{"compound": "La8RuIrPt2", "space_group": "P2/m", "method": "DFT (r2SCAN)", "electrons per atom (filled shells, Ir 5d)": 7.9, "band centre from the Fermi level (filled shells, Ir 5d) [eV]": -2.92, "electrons per atom (filled shells, Pt 5d)": 8.8, "band centre from the Fermi level (filled shells, Pt 5d) [eV]": -3.88}
{"compound": "NaScNp2O8", "space_group": "Cmmm", "method": "r2SCAN+U", "volume [Å³ per atom]": 13.3}
{"compound": "beryllium hypophosphite (Be(H2PO2)2)", "space_group": "P41212", "method": "r2SCAN+rVV10", "electron mass (in the ab plane) [m_e]": 3.3, "electron mass (along c) [m_e]": 5.0}
{"compound": "TiZr3Hf2N6", "space_group": "C2/m", "method": "DFT (r2SCAN)", "formation energy [eV per atom]": -1.91}
{"compound": "NbNaN2", "space_group": "R-3m", "method": "r2SCAN shifted to the HSE06 gap", "refractive index at long wavelengths": 2.94, "electronic permittivity": 8.62, "refractive index at 589 nm": 3.55, "birefringence at long wavelengths": 0.752, "birefringence at 589 nm": 1.304, "onset of direct absorption at 1 per μm [eV]": 2.22}
{"compound": "copper germanium selenide (Cu2GeSe3)", "space_group": "Cmc21", "method": "DFT (r2SCAN)", "lowest optical phonon at the zone centre (negative if imaginary) [cm⁻¹]": 46.38, "mean lattice thermal conductivity at 300 K [W/(m K)]": 4.935, "mean lattice thermal conductivity at 300 K with a single isotope of each element [W/(m K)]": 4.982, "measured": "Cu2GeSe3 (low-temperature modification): thermal conductivity 2.4 W/(m K) (sample with excess Se)"}
{"compound": "titanium trichloride (TiCl3)", "space_group": "P-1", "method": "r2SCAN+U+rVV10", "energy above hull [meV/atom]": 0.0, "density [g/cm³]": 2.66, "measured": "TiCl3 (hexagonal): density 2.64 g/cm³ (298 K)"}
{"compound": "SnPt2SrAs(010)", "space_group": "P21/m", "system": "film thickness 4.5 Å", "method": "hybrid DFT (HSE06)", "remark": "doubtful: it includes the strain energy of another functional's geometry", "surface energy [J/m²]": 0.68}
{"compound": "CoCuPd8", "space_group": "Cmmm", "method": "vdW-DF", "density of states within about 0.2 eV of the Fermi level [states/eV per atom]": 1.559, "spin polarisation near the Fermi level [%]": -41.15, "largest spin moment on one atom [μB]": 2.068}
{"compound": "PdLu2O4", "space_group": "Cmce", "method": "DFT (r2SCAN)", "energy above hull [meV/atom]": 35, "cohesive energy [eV/atom]": 6.34, "density [g/cm³]": 9.83}
{"compound": "ZnAg2P2S6", "space_group": "C2/c", "method": "hybrid DFT (HSE06)", "calculated least direct gap [eV]": 2.98, "calculated band gap with spin-orbit coupling [eV]": 2.97}
{"compound": "BaTe2O6", "space_group": "Cmcm", "method": "DFT (r2SCAN)", "mean phonon frequency (Ba) [cm-1]": 71, "mean phonon frequency (Te) [cm-1]": 219, "mean phonon frequency (O) [cm-1]": 427}
{"compound": "AgRbO2", "space_group": "C2/c", "system": "Se dopant on an O site, on 1 of 16 sublattice sites", "method": "rev-vdW-DF2", "calculated widest gap near the Fermi level [eV]": 1.152, "calculated gap between filled and empty levels [eV]": 1.152}
{"compound": "Ag2TiO3", "space_group": "C2/c", "system": "(110) surface, ending in half a plane of Ag over O, from the bulk band edges", "method": "hybrid DFT (HSE06)", "surface ionization energy [eV]": 6.19}
{"compound": "MgSb2O4", "space_group": "P42/mbc", "method": "DFT (r2SCAN)", "vibrational free energy (50 K) [meV/atom]": 63, "vibrational free energy (100 K) [meV/atom]": 60, "vibrational free energy (200 K) [meV/atom]": 49, "vibrational free energy (298 K) [meV/atom]": 31, "vibrational free energy (600 K) [meV/atom]": -64, "vibrational free energy (1000 K) [meV/atom]": -244}
{"compound": "Nd5SbTe4", "space_group": "I4/m", "method": "r2SCAN+rVV10", "volume [Å³ per atom]": 31.8}